Simulation summary

crystal & space group & theory & result \\
\hline
MnSnS$_{3}$ & Pnma, No. 62 & r2SCAN+rVV10 & site-projected magnetic moment of Mn 3.11 μ_B \\
BaSrCa$_{2}$Cu & P4/mmm, No. 123 & r²SCAN & site-projected magnetic moment of Ba 0.13 μ_B \\
VCrPt$_{6}$ & P4/mmm, No. 123 & r²SCAN & site-projected magnetic moment of V 1.44 μ_B; site-projected magnetic moment of Cr 3.27 μ_B \\
Co$_{4}$NiIr$_{3}$ & C2/m, No. 12 & r²SCAN & site-projected magnetic moment of Ni 0.81 μ_B \\
RhPd$_{5}$Au$_{6}$ & Immm, No. 71 & r²SCAN & site-projected magnetic moment of Rh 1.02 μ_B \\
CsPdScCl6 & P312 & r2SCAN+rVV10 & site-projected magnetic moment of Pd 1.25 μ_B; site-projected magnetic moment of Cl 0.10 μ_B \\
Ni$_{2}$NbAl & P6$_{3}$/mmc, No. 194 & r²SCAN & site-projected magnetic moment of Ni 0.06 μ_B \\
Na$_{2}$TlCeI$_{6}$ & R3, No. 146 & r2SCAN+U & site-projected magnetic moment of Ce 1.03 μ_B \\